Simulation summary

BeZn3S2Se2 in Cmm2 by PET-OMat-S (machine-learned potential) => unit cell volume 324.0 Å³, number of atoms in the cell 16
divanadium pentoxide in C2/c by r2SCAN meta-GGA => unit cell volume 1630 Å³, number of atoms in the cell 112
Ni2PdSn in F-43m by MACE-MPA-0 (machine-learned potential) => unit cell volume (Z = 4) 229.0 Å³
nickelous oxide in I4/mmm by SCAN+rVV10 => unit cell volume (4 atoms) 36.33 Å³
rutile vanadium(IV) oxide by PET-OMat-S (machine-learned potential) (remark: doubtful: it relaxed to a cell whose proportions differ from the given one's by over 8%) => unit cell volume (Z = 2) 61.81 Å³, volume per atom 10.30 Å³
FeSi-type OsSi in P213 by DFT (PBEsol) => unit cell volume 106.7 Å³, number of formula units Z 4
SrLa3Ga4Al2 in Pmmn by r2SCAN meta-GGA => unit cell volume (Z = 2) 532.8 Å³, volume per atom 26.64 Å³
Ag2HgGe in F-43m by PBE+D3(BJ) => unit cell volume (Z = 4) 301.9 Å³
RhGeTe in Pbca by r2SCAN meta-GGA => unit cell volume 476.5 Å³, number of formula units Z 8
BaIn4 in I4/mmm by r2SCAN+D4 => unit cell volume (10 atoms) 299.1 Å³
RbK4CuBi2 in R-3m by HSE06 hybrid DFT => unit cell volume (hexagonal axes) 935.8 Å³, number of formula units Z 3, volume per atom 38.99 Å³
Hf2Ti2O in P-3m1 by r2SCAN-L => unit cell volume 82.05 Å³, number of formula units Z 1
γ′-Fe4N in Pm-3m by PET-OMATPES (a learned potential that was trained on r2SCAN), at its own relaxed structure and not DFT's => unit cell volume 54.40 Å³, number of atoms in the cell 5
Ba2UCrO6 in Fm-3m by r2SCAN meta-GGA => unit cell volume (40 atoms) 574.5 Å³
CsO4I in I41/amd by r2SCAN meta-GGA => unit cell volume (24 atoms) 530.8 Å³, volume per atom 22.12 Å³
Pb8Mg2TeS5Se4 in Amm2 by PET-OMat-S (machine-learned potential) => unit cell volume 1109 Å³, number of atoms in the cell 40
Eu2STe in P4/mmm by CHGNet 0.3.0 (machine-learned potential) => unit cell volume (4 atoms) 123.6 Å³
WZrS4 in P-6m2 by DFT-LDA => unit cell volume 111.8 Å³, number of atoms in the cell 6
BiSO in I4/mmm by SevenNet-0 (machine-learned potential) => unit cell volume 231.4 Å³, number of formula units Z 4
hexagonal phosphoric anhydride by SCAN => unit cell volume (hexagonal axes, Z = 6) 1278 Å³
Ni2Ta4S7O5 in Amm2 by HSE06 hybrid DFT (remark: doubtful) => unit cell volume 700.3 Å³, number of formula units Z 2, volume per atom 19.45 Å³
ScPt6Zn in P4/mmm by BEEF-vdW => unit cell volume 127.0 Å³, number of atoms in the cell 8, volume per atom 15.88 Å³
LiMgBi in F-43m by r2SCAN+rVV10 => unit cell volume (12 atoms) 272.0 Å³
Au5Cu4 in I4/mmm by HSE06 hybrid DFT (remark: doubtful: it relaxed to a cell whose proportions differ from the given one's by over 8%) => unit cell volume 273.8 Å³, number of atoms in the cell 18, volume per atom 15.21 Å³